With r²SCAN, we obtain for the Cu-Ga-Al compound CuGaAl in P4_2/mmc an electrons per atom (filled shells, Cu 3d) of 9.7, a band centre from the Fermi level (filled shells, Cu 3d) of -4.21 eV, an electrons per atom (filled shells, Ga 4s) of 1.1, a band centre from the Fermi level (filled shells, Ga 4s) of -6.65 eV, an electrons per atom (filled shells, Ga 4p) of 2.3 and a band centre from the Fermi level (filled shells, Ga 4p) of -3.67 eV.

Calculations on the Y-Pd-Au-Ag compound YPdAuAg in I-4m2 with r²SCAN yield a formation energy of -0.6 eV per atom.

Calculations on V6Ge2P in P-62m with r²SCAN yield a mean Bader basin volume (V) of 11.3 Å³, a mean Bader basin volume (Ge) of 19.1 Å³ and a mean Bader basin volume (P) of 16.7 Å³.

With DFT-LDA, we obtain for indium aluminum antimonide (In7AlSb8) in Amm2 (remark: doubtful: it includes the strain energy of another functional's geometry) a formation energy of -0.1 eV per atom.

Calculations on Cs4KH3F2 in Immm with r²SCAN+rVV10 yield an energy above hull of 31 meV/atom, a cohesive energy of 2.61 eV/atom and a density of 3.82 g/cm³.

Calculations on electrons in the conduction band of hexagonal BN with HSE06+SOC yield a highest power factor over relaxation time (300 K) of 6.4 ×10¹⁰ W/(m K² s), a highest power factor over relaxation time (600 K) of 18 ×10¹⁰ W/(m K² s) and a highest power factor over relaxation time (900 K) of 39 ×10¹⁰ W/(m K² s).

Calculations on the La-Zn-Sn compound La2Zn2Sn in P4/mbm with r²SCAN yield a colour CIELAB (L*) of 82, a colour CIELAB (a*) of -1, a colour CIELAB (b*) of 6 and a colour CIELAB (C*) of 7.

With r²SCAN+U+rVV10, we obtain for K4MnBr6 in R-3c a mean spins with what they induce (Mn) of 5 μB.

Calculations on the La-Ir-Zn compound LaIr2Zn5 in Immm with r²SCAN yield a formation energy of -0.4 eV per atom.

With r²SCAN, we obtain for the Ba-Sr-Mg compound Ba3Sr6Mg in P2_1/m an electrons per atom (filled shells, Ba 5p) of 6.0 and a band centre from the Fermi level (filled shells, Ba 5p) of -14.68 eV.

With HSE, we obtain for N on O's site in Na2UO2(P2O7) in Pna21 (site 4a at 0.04 0.53 0.78) a transition level above valence band (0/-1) of 2.11 eV and a transition level below conduction band (0/-1) of 2.20 eV.

Calculations on Al2SiSe in I-42d with r²SCANh yield an electronic permittivity of 8.52, a lowest optical vibration at Γ of 104 cm⁻¹ and a highest vibration at Γ, with the longitudinal shift of 501 cm⁻¹.

Calculations on NiCoPuO6 in P-31c with r²SCAN+U yield a field gradient Vzz (Ni) of -0.195 ×10²¹ V/m², a field gradient's asymmetry (Ni) of 0.00, a quadrupole coupling size (Ni) of 0.765 MHz, a highest NQR line (Ni) of 0.382 MHz, a field gradient Vzz (Co) of -2.84 ×10²¹ V/m² and a field gradient's asymmetry (Co) of 0.00.

With r²SCAN+rVV10, we obtain for MnGeSe3 in R-3 (at 300 K) a median free path (heat carriers) of 36 nm, a median speed (heat carriers) of 2.0 km/s and a median lifetime (heat carriers) of 15 ps.

With r²SCAN, we obtain for the 99Ru Mössbauer spectrum of ScNiRuZn in F-43m an isomer shift against Ru metal (Ru) of -0.39 mm/s and a quadrupole coupling (Ru) of 0.00 mm/s.

Calculations on the Ru-Pt-Ga compound RuPtGa2 in Fm-3m with GGA-PBEsol (remark: doubtful) yield a mean Fermi velocity of 4.402 10⁵ m/s.

Calculations on a (001)-oriented surface of B19 NbPt (outermost layer Pt, subsurface Nb) with r²SCAN yield a work function of 5.0 eV.

Calculations on Ba4PSe2Br in P2/m with r²SCAN+SOC yield a valence spin splitting of 0.00 meV, a valence spin splitting coefficient α of 0.00 eV Å, a conduction spin splitting of 0.00 meV and a conduction spin splitting coefficient α of 0.00 eV Å.

With r²SCAN, we obtain for Be2GeSi7O18 in P1 a density of 2.86 g/cm³ and a cohesive energy of 6.23 eV/atom.

With r²SCAN, we obtain for neutral antisite iridium on the tungsten sublattice in W-Ir compound WIr7 in Fm-3m (32-atom host supercell) a mean outward shift of the defect site's first shell of neighbours of 0.015 Å and a largest shift of a host atom of 0.015 Å.

Calculations on osmium selenide (OsSe4) in C2/m with GGA-PBEsol yield a density of states within about 0.2 eV of the Fermi level of 0.342 states/eV per atom.

With r²SCAN, we obtain for orthorhombic Sr2Ge in Pnma (at 300 K) a median free path (heat carriers) of 9.2 nm, a median speed (heat carriers) of 1.7 km/s and a median lifetime (heat carriers) of 5.8 ps.

With r²SCAN, we obtain for barium gold phosphide (Ba7Au4P) in Cm a states at Fermi level with spin-orbit coupling of 0.68 per eV per atom.

Calculations on Sc4Ag3Al in P4/mmm with r²SCAN yield a mean Bader basin volume (Sc) of 12.2 Å³, a mean Bader basin volume (Ag) of 27.6 Å³ and a mean Bader basin volume (Al) of 26.7 Å³.